Simulation summary

Formula & Symmetry & Method & Result \\
\hline
Nb2Se3 & P2_1/m, no. 11 & PBEsol & unit cell volume 195.0 Å³; number of formula units Z 2 \\
Ga2Al2AsP3 & Fmm2, no. 42 & PBEsol & unit cell volume 668.5 Å³; number of formula units Z 4 \\
MgZnO2 & Pmn21 & PBE & unit cell volume 97.99 Å³; number of atoms in the cell 8 \\
ordered Ba0.5Sr0.5ZrO3 & P4/mmm, no. 123 & PET-OMat-S (machine-learned potential) & unit cell volume 148.6 Å³; number of atoms in the cell 10 \\
SrZnC2O6 & R-3, no. 148 & MACE-MPA-0 (machine-learned potential) & unit cell volume (hexagonal axes) 362.9 Å³; number of atoms in the cell 30; volume per atom 12.10 Å³ \\
K4LiInSn3 & Cc & r2SCAN & unit cell volume (36 atoms) 1331 Å³ \\
Ta2Ru3Rh3 & Pm, no. 6 & MACE-MPA-0 (machine-learned potential) & unit cell volume (Z = 1) 118.6 Å³ \\
La4P2I3 & P-3m1, no. 164 & r²SCAN+rVV10 & unit cell volume 299.4 Å³; number of formula units Z 1 \\
AlSiCN & P3m1 & r²SCAN+rVV10 & unit cell volume 41.40 Å³; number of formula units Z 1; volume per atom 10.35 Å³ \\
scheelite-type lutetium(III) phosphate & - & r2SCAN & unit cell volume 250.1 Å³; number of atoms in the cell 24 \\
scandium orthoaluminate & R-3c, no. 167 & AM05 & unit cell volume (hexagonal axes, 30 atoms) 284.0 Å³ \\
sodium lanthanum titanate & P4/mmm, no. 123 & PBE & unit cell volume 119.2 Å³; number of formula units Z 1 \\
LiZn2 & P6/mmm & PET-OMAD-S (machine-learned potential) & unit cell volume (3 atoms) 42.81 Å³ \\
Ru2Rh & Immm, no. 71 & PBE & unit cell volume (6 atoms) 83.24 Å³ \\
BaMgAsF & P4/nmm, no. 129 & HSE06 & unit cell volume (Z = 2) 186.2 Å³; volume per atom 23.27 Å³ \\
CoNiMn2 & P4/mmm, no. 123 & PBEsol & unit cell volume 46.10 Å³; number of formula units Z 1 \\
LaW2Si2C & P4/mmm, no. 123 & PBEsol & unit cell volume (6 atoms) 96.23 Å³; volume per atom 16.04 Å³ \\
Hf3SnO8 & Amm2, no. 38 & PBE & unit cell volume (Z = 2) 274.6 Å³ \\
Na5Bi2H & Amm2, no. 38 & r2SCAN & unit cell volume (16 atoms) 488.5 Å³ \\
HfRhPdZn & I-4m2, no. 119 & HSE06 & unit cell volume 124.3 Å³; number of atoms in the cell 8; volume per atom 15.54 Å³ \\
NaTaAs2 & R-3m, no. 166 & SevenNet-l3i5 (machine-learned potential) & unit cell volume (hexagonal axes) 257.3 Å³; number of formula units Z 3 \\
MgCd2 & Fd-3m, no. 227 & PET-OMAD-S (machine-learned potential) & unit cell volume (Z = 8) 517.4 Å³ \\
MgGeIn2O5 & P3m1 & rev-vdW-DF2 & unit cell volume 115.6 Å³; number of atoms in the cell 9 \\
Sn2Cd3Se2Te3 & R3m & r2SCAN & unit cell volume (hexagonal axes, Z = 3) 827.1 Å³; volume per atom 27.57 Å³ \\
Zr2Nb2AlGa & P4/nmm & PBEsol & unit cell volume 224.2 Å³; number of atoms in the cell 12; volume per atom 18.68 Å³ \\
alpha-germanium & - & LDA & unit cell volume (8 atoms) 178.7 Å³ \\
EuY4S5 & R-3m, no. 166 & r2SCAN & unit cell volume (hexagonal axes) 652.8 Å³; number of formula units Z 3; volume per atom 21.76 Å³ \\
CsCdInBr2Cl4 & C2 & PET-OMat-S (machine-learned potential) & unit cell volume (18 atoms) 665.0 Å³ \\
MgLi2SnSe4 & I-4, no. 82 & PBEsol+D3(BJ) & unit cell volume 388.0 Å³; number of formula units Z 2 \\
Cs2PtAu2(CN)4 & C2/m & r²SCANh & unit cell volume 682.0 Å³; number of formula units Z 2 \\
ordered In0.5Ga0.5Sb0.5As0.5 & R3m, no. 160 & PET-OMat-S (machine-learned potential) & unit cell volume (hexagonal axes) 1440 Å³; number of atoms in the cell 48 \\
Ba2SrNb2O8 & R-3m, no. 166 & SevenNet-l3i5+D3(BJ) (machine-learned potential) & unit cell volume (hexagonal axes) 671.0 Å³; number of formula units Z 3 \\